First-principles data

We ran r²SCAN on Au2 Ga1 Ge1 (space group R3m) and found that its nearest neighbours (Au–Ga) is 2.65 Å and its nearest neighbours (Au–Ge) is 2.68 Å.
We ran r²SCAN on Pt3 W1 (space group Pm-3m) (in the unit cell of WNi3) and found that its lowest optical phonon at the zone centre (negative if imaginary) is 199.1 cm⁻¹.
When Ta5 W1 (space group C2/m) is calculated with r²SCAN, the reflectance (450 nm) is 46 %, the reflectance (550 nm) is 43 %, the reflectance (633 nm) is 47 % and the reflectance (650 nm) is 49 %.
When Cu2MnInS4 (space group I-42m) is calculated with r²SCAN, the quadrupole coupling size (Mn) is 4.68 MHz, the highest NQR line (Mn) is 1.40 MHz, the field gradient Vzz (In) is -0.16 ×10²¹ V/m², the field gradient's asymmetry (In) is 0.00, the quadrupole coupling size (In) is 2.92 MHz and the highest NQR line (In) is 0.487 MHz.
When the (110) surface of ordered Sn0.5Si1.5GeC (space group Fmm2) (9.8-Å-thick slab) is calculated with r²SCAN, the surface energy is 0.85 J/m².
When Er1 Pd1 Sn1 (space group P-62m) is calculated with r²SCAN, the states at the Fermi level is 0.33 per eV per atom.
When K3Er2ScSe6 (space group C2/m) is calculated with r2SCAN+rVV10, the electron density of states mass is 1.5 m_e, the effective density of conduction states at 300 K is 4.8e+19 per cm³, the distance to the next conduction band is 0.26 eV, the hole mass is 0.66 m_e, the hole density of states mass is 1.3 m_e and the effective density of valence states at 300 K is 3.7e+19 per cm³.
We ran r2SCAN+U with independent particles and r2SCAN+U's gap on RhVO4 (space group I41md) and found that its spread of the onset of absorption between polarisations is 0.12 eV, its electronic permittivity by independent particles is 16.76, its absorption coefficient at 589 nm is 33.66 per μm and its limiting solar efficiency of a film 50 nm thick is 6.2 %.
When a film with its surfaces parallel to the (0001) planes of In3 Ti4 (t_film ≈ 12 Å, surface ∥ parent {0001}_hex, Mg replacing the outermost In) is calculated with HSE06, the magnetic moment is 0.71 μB per atom.
We ran r²SCAN on Co1 Cr2 Pd9 (space group P4/mmm) and found that its plasma frequency is 3.34 eV, its rms Fermi velocity is 2.26 ×10⁵ m/s, its resistivity times mean free path is 12.1 ×10⁻¹⁶ Ω m², its lowest plasma frequency is 2.46 eV, its highest plasma frequency is 3.70 eV and its resistivity times mean free path along best axis is 10.5 ×10⁻¹⁶ Ω m².
When Au1 Bi1 Te3 (space group Cmc21) is calculated with HSE06, the formation energy is -0.10 eV per atom.
When Rb3GeF7 (space group P4/mbm) is calculated with HSE06, the calculated band gap is 7.00 eV.